First-principles data

Task: estimate the r²SCAN+rVV10 result for Ba3TeS2 (P-3m1, No. 164).
Answer: shear modulus 23.4 GPa, modulus of elasticity 59.0 GPa, Poisson ratio 0.26, crystal density 4.66 g cm⁻³, bulk modulus 41.0 GPa and elastic anisotropy (universal index) 1.1

Task: estimate the SCAN result for AlGaN2 (P3m1) (+1.2% uniaxial strain along [0001]).
Answer: computed E_gap 3.21 eV

Task: estimate the BEEF-vdW result for Ba3InO (Pm-3m, No. 221).
Answer: average volume per atom 34.1 Å³/atom

Q: What does DFT-r2SCAN give for SrSeF (Immm)?
A: The average net Bader charge per Sr atom is 1.62 e, the average net Bader charge per Se atom is -0.75 e and the average net Bader charge per F atom is -0.87 e.

Task: estimate the r²SCAN+rVV10 result for Cs2NaScP2 (Ibam) (at 600 K).
Answer: a-axis phonon thermal conductivity κph 0.85 W/(m·K), lattice thermal conductivity along [010] 0.47 W/(m·K) and lattice thermal conductivity along the c axis 1.3 W/(m·K)

Q: What does r²SCAN+rVV10 give for Ba2SrInO (P4/mmm, No. 123) (remark: metallic, and in good metals electrons carry most of the heat)?
A: The B/G ratio is 1.74, the longitudinal wave velocity is 3.60 km/s, the S-wave velocity VS is 2.06 km/s, the average acoustic velocity is 2.29 km/s, the characteristic Debye temperature Θ is 216 K and the minimum lattice thermal conductivity is 0.43 W/(m·K).

Q: What does DFT-r2SCAN give for full-Heusler Fe2VSi?
A: The net magnetization is 0.00 μB per atom.

Q: What does PET-OMAD-S (machine-learned potential) give for Y2MgAl (P4/mmm, No. 123)?
A: The E_f is -0.27 eV atom⁻¹.

Task: estimate the DFT-r2SCAN result for EuNi5 (P6/mmm, No. 191).
Answer: plasma energy ħω_p 4.03 eV, rms Fermi velocity ⟨v_F²⟩^(1/2) 2.29 ×10⁵ m/s, resistivity–mean free path product (ρλ) 10.1 ×10⁻¹⁶ Ω m², minimum plasma energy ħω_p 3.82 eV, maximum plasma frequency 4.41 eV and figure of merit ρλ along the optimal transport axis 8.69 ×10⁻¹⁶ Ω m²

Q: What does r²SCAN+rVV10 shifted to the HSE06 gap give for AgIBr2 (C2/m, No. 12)?
A: The lowest photon energy with direct absorption coefficient α_dir ≥ 10 μm⁻¹ is 2.35 eV and the photovoltaic efficiency limit of a 0.5 μm film from direct optical transitions is 23.1 %.

Q: What does DFT-r2SCAN give for Pd4Pt2Sn (C2/m, No. 12)?
A: The elastic stiffness constant C46 is 4.8 GPa.

Q: What does r²SCAN shifted to the HSE06 gap give for SrZnPdF6 (P312, No. 149)?
A: The ordinary refractive index at 589 nm is 1.54 and the refractive index at 589 nm for light polarized along c is 1.51.

Task: estimate the DFT-r2SCAN result for AlB2-type MnB2 (P6/mmm).
Answer: energy required to separate the solid into free neutral atoms 5.52 eV atom⁻¹

Q: What does DFT-r2SCAN give for TiCr6Mn2 (C2/m, No. 12)?
A: The net magnetization is 0.00 μB per atom.

Q: What does DFT-r2SCAN give for ordered Ba0.5Sr0.5Ge (Pmc21, No. 26)?
A: The Sr quadrupolar coupling magnitude is 41.9 MHz and the Sr NQR frequency ν_NQR (highest line) is 6.98 MHz.

Q: What does DFT-HSE06 give for Mg2Hg2S3Se (R3m, No. 160) (-1% (11-20) biaxial strain)?
A: The computed smallest valence-to-conduction band gap at the same k-point is 1.111 eV, the ΔE vs. the undeformed cell is 1.374 meV atom⁻¹ and the average in-plane stress (σxx + σyy)/2 (tensile > 0) is -0.873 GPa.

Task: estimate the DFT-r2SCAN result for YRuIrGa2 (I-4m2, No. 119).
Answer: ε2 at 3 eV excluding the intraband (Drude) term 11 and ε2 at 5 eV excluding the intraband (Drude) term 8.3

Task: estimate the DFT (LDA) result for the (001) surface of Ta5W6Mo (Immm) (20.3 Å film).
Answer: density of electronic states g(E) within roughly 0.2 eV on either side of the Fermi level 0.656 states/eV per atom

Task: estimate the DFT-r2SCAN result for GeO2 (Pna21) (at 600 K).
Answer: cubic anharmonicity of the forces at classical thermal amplitudes as a percentage of the harmonic term 21, four-phonon scattering as a percentage of all scattering of heat-carrying phonons 52 and wave-like tunneling share of κL in percent 18

Task: estimate the DFT-HSE06 result for the Be_B defect in Li6Ho(BO3)3 (P21/c, No. 14) (on the 4e position, fractional coordinates 0.41, 0.64, 0.34) (remark: 4f levels left out).
Answer: (+/0) donor level above the valence band 0.81 eV, (+/0) donor level below the conduction band 5.78 eV, (0/−) acceptor level above the valence band 1.06 eV and (0/−) acceptor level below the conduction band 5.52 eV

Task: estimate the DFT-r2SCAN result for Y5Zr (Amm2, No. 38).
Answer: electron count per formula unit in the interstitial region 0.29

Task: estimate the PET-OMat-S+D3(BJ) (machine-learned potential) result for MoSTe (Cm, No. 8) (uniaxial strain ε = +3% along [010]).
Answer: lowest optical phonon frequency at Γ (imaginary shown as negative) 82.45 cm⁻¹

Q: What does DFT-r2SCAN give for the 189Os Mössbauer resonance in ScWTcOs (F-43m, No. 216)?
A: The Os Mössbauer isomer shift with respect to the ¹⁸⁹Ir source is -1.04 mm/s and the Os Mössbauer quadrupole coupling constant e²qQ is 0.00 mm/s.

Q: What does DFT-r2SCAN give for Ir2AuBe3 (P4/mmm, No. 123)?
A: The spin polarization P of the electric current (P < 0 for minority spin) is 0.00 %, the lowest intraband plasma frequency over all polarization directions is 5.39 eV, the free-carrier plasma frequency along the direction where it is highest is 7.24 eV, the resistivity × mean free path (ρλ) is 12.2 10⁻¹⁶ Ω m², the product of bulk resistivity and mean free path along the most favourable axis is 10.1 10⁻¹⁶ Ω m² and the worst-axis ρλ product is 20.6 10⁻¹⁶ Ω m².

Q: What does DFT-r2SCAN give for Ca6Au5Zn (Immm, No. 71)?
A: The average QTAIM atomic volume of Ca is 14.0 Å³, the average QTAIM atomic volume of Au is 34.0 Å³ and the average QTAIM atomic volume of Zn is 28.4 Å³.

Q: What does DFT-r2SCAN give for SrNi2S3 (P41212, No. 92)?
A: The electric field gradient (EFG) Vzz at strontium nuclei is -3.42 ×10²¹ V/m², the quadrupole asymmetry parameter for strontium is 0.43, the Sr quadrupolar coupling magnitude is 25.2 MHz, the Sr NQR frequency ν_NQR (highest line) is 4.14 MHz, the electric field gradient (EFG) Vzz at nickel nuclei is -9.59 ×10²¹ V/m² and the quadrupole asymmetry parameter for nickel is 0.55.

Task: estimate the DFT (LDA) result for Al5Sb3Se3 (Pmm2, No. 25).
Answer: computed widest DOS gap near the Fermi level EF 0.678 eV and computed HOMO-LUMO gap 0.678 eV

Task: estimate the DFT-r2SCAN result for Pd2CuSi4 (R-3m, No. 166).
Answer: electron occupation of the 4d subshell per palladium atom 9.2, band center ε_4d − EF of occupied Pd states -4.66 eV, electron occupation of the 3d subshell per copper atom 9.6, band center ε_3d − EF of occupied Cu states -4.28 eV, electron occupation of the 3p subshell per silicon atom 2.8 and band center ε_3p − EF of occupied Si states -4.14 eV

Task: estimate the OFR2 result for Sc4Fe2O (I4/mmm) (remark: doubtful: it includes the strain energy of another functional's geometry).
Answer: E_f -0.69 eV atom⁻¹

Task: estimate the PET-OMat-S (machine-learned potential) result for NbWMo2Co12 (P-6m2).
Answer: lowest optical phonon frequency at Γ (imaginary shown as negative) 108.1 cm⁻¹

Task: estimate the DFT-r2SCAN result for YAlIrO6 (P-31c, No. 163) (absolute temperature 600 K).
Answer: cubic anharmonicity of the forces at classical thermal amplitudes as a percentage of the harmonic term 19, four-phonon scattering as a percentage of all scattering of heat-carrying phonons 6 and wave-like tunneling share of κL in percent 9

Task: estimate the DFT-HSE06 result for Li2CrTiO4 (Pnma, No. 62).
Answer: computed minimum direct energy gap 1.87 eV